Ti₂S in Pnnm was studied in r2SCAN, where its bulk modulus equals 157 GPa. Sr₃NbV₂O₉ in P2 was studied in r2SCAN+U, where its bulk modulus equals 173 GPa.